DFT results

Task: estimate the r2SCAN+D3(BJ) result for a sheet of Hf3V2S10 (space group C2/m) (1 layer).
Answer: cleavage energy 0.4 J/m²

Task: estimate the r2SCAN with HSE06 band edges result for Li substituting for Mg in inverse spinel magnesium gallate (space group Imma) (defect formation energy minimized over growth conditions) (remark: further charges may be stable).
Answer: energy of defect formation with the Fermi level at the gap centre 1.16 eV

Q: What does r2SCAN+rVV10 give for Fm-3m PbTe(110) on C2/c Y2SiO5(20-1), fit 3?
A: The ideal work of separation (W_sep) is 0.685 J/m², the smallest cross-interface atomic separation is 2.33 angstrom and the interface dipole Δ is 0.992 eV.

Q: What does HSE06 hybrid DFT give for AsSb2S4 (space group R-3m) (remark: doubtful: it includes the strain energy of another functional's geometry)?
A: The formation enthalpy is 0.0 eV/atom.

Q: What does HSE06 hybrid DFT give for La3PS2 (space group Immm) (on the lattice of Y3PS2)?
A: The DOS near EF (about ±0.2 eV) is 0.289 states/eV per atom.

Q: What does r2SCAN meta-GGA give for Zr4C2P (space group Cmcm)?
A: The second-order elastic constant C44 is 97.1 GPa, the second-order elastic constant C55 is 118 GPa and the second-order elastic constant C66 is 149 GPa.

Q: What does r2SCAN+SOC give for conduction-band electrons in HoAuGe (space group P63mc) (remark: The undoped crystal's own electrons and holes change the coefficient by 10 μV/K or more up to 10²¹ per cm³ at 300 K, up to 10²¹ at 600 K and up to 10²¹ at 900 K, and the second set's often at heavier doping and lower temperature too. Those values hang on the overlap, and on giving electrons and holes the same relaxation time. r2SCAN can close a real gap. In the DFT code and without spin-orbit coupling, HSE06 gives these bands no gap)?
A: The Seebeck coefficient at 600 K and a carrier concentration of 1e+18 cm⁻³ is -30 μV K⁻¹, the Seebeck coefficient at 600 K and a carrier concentration of 1e+19 cm⁻³ is -32 μV K⁻¹, the Seebeck coefficient at 600 K and a carrier concentration of 1e+20 cm⁻³ is -45 μV K⁻¹ and the Seebeck coefficient at 600 K and a carrier concentration of 1e+21 cm⁻³ is -90 μV K⁻¹.

Q: What does r2SCAN+U give for BaBi2CoO2(PO4)2 (space group P21/c)?
A: The atomic volume is 14 Å^3/atom.

Q: What does r2SCAN meta-GGA give for Eu2Ge (space group Pnma)?
A: The reflectance at 450 nm is 46 %, the reflectance at 550 nm is 46 %, the reflectance at 633 nm is 43 % and the reflectance at 650 nm is 43 %.

Task: estimate the r2SCAN meta-GGA result for SrIrO3 (space group Cmcm).
Answer: formation enthalpy -1.8 eV/atom

Q: What does HSE06+D3 give for a sheet of Sn2Ge2S3Se5 (space group Pm) (2 layers)?
A: The cleavage energy is 0.2 J/m².

Task: estimate the r2SCAN meta-GGA result for GeRu2O5 (space group P63/mmc) (remark: the magnetic order is undecided).
Answer: magnetic moment 0.2 Bohr magnetons per atom

Q: What does r2SCAN+U shifted to the HSE06 gap give for CaCo2(P2O7)2 (space group P1)?
A: The index of refraction at 589 nm for light polarized 28° from the c-axis is 1.84, the index of refraction at 589 nm along a principal axis tilted 41° from a is 2.02 and the n(589 nm) at 29° from the b axis is 2.20.

Q: What does r2SCAN meta-GGA give for Hf3Zn2N (space group Fd-3m) (remark: the magnetic order is undecided)?
A: The maximum local magnetic moment is 0.08 Bohr magnetons, the net magnetization is 0.08 T and the abs(P(EF)) is 18 %.

Q: What does r2SCAN meta-GGA give for NaEuIrH6 (space group F-43m)?
A: The conduction-band effective mass is 0.62 m_0.

Task: estimate the r2SCAN meta-GGA result for PtCo3Al4 (space group Im-3m).
Answer: formation enthalpy -0.7 eV/atom

Q: What does r2SCAN meta-GGA give for BaCaZnS3 (space group Cmcm)?
A: The electronic dielectric constant is 4.81, the ε_ion is 7.21, the optical refractive index is 2.19, the Δn is 0.072, the optical reflectivity at photon energies below Eg is 0.140 and the αel is 19.7 Å³ per formula unit.

Task: estimate the r2SCAN meta-GGA result for CaPtTeO6 (space group P312).
Answer: peak center of the strongest Raman line 678 cm-1, percent of the area under the Raman spectrum due to the strongest band 62, differential Raman cross section per unit volume of the strongest line 590 ×10⁻⁹ per cm per sr, sum of the scattering efficiencies of all Raman lines 960 ×10⁻⁹ per cm per sr and orientationally averaged clamped-ion permittivity 4.25

Task: estimate the DFT (PBEsol) result for Al3P2As (space group P-4m2).
Answer: C13 62.13 GPa, C33 120.5 GPa, C44 56.44 GPa, Poisson's ratio (Hill) 0.274, Vickers hardness predicted by an empirical model 6.576 GPa and speed of sound (longitudinal, polycrystalline) 7.018 km/s

Task: estimate the DD-RSH-CAM with spin-orbit coupling result for KInTe2 (space group I4/mcm).
Answer: calculated energy band gap 2.0 eV

Q: What does HSE06 hybrid DFT give for SnTe2 (space group P63mc)?
A: The calculated energy band gap is 0.0 eV.

Task: estimate the DFT (PBEsol) result for D019 MoCo3.
Answer: DOS near EF (about ±0.2 eV) 0.823 states/eV per atom, spin polarization near EF 0.78 % and maximum local spin moment 0.315 Bohr magnetons

Q: What does HSE06+SOC give for valence-band holes in La3Y13O24 (space group C2)?
A: The (S²σ/τ)_max at room temperature is 6.2 ×10¹⁰ W/(m K² s), the (S²σ/τ)_max at T = 600 K is 7.2 ×10¹⁰ W/(m K² s) and the (S²σ/τ)_max at T = 900 K is 8.1 ×10¹⁰ W/(m K² s).

Task: estimate the r2SCAN meta-GGA result for CaPdTeO6 (space group P-31c) (at T = 600 K).
Answer: intragranular κ_lat along the a axis (grain size 100 nm) 6.3 W/(m K), b-axis lattice thermal conductivity of a single 100 nm grain 6.3 W/(m K) and lattice thermal conductivity along the c axis within a single 100 nm grain 2.0 W/(m K)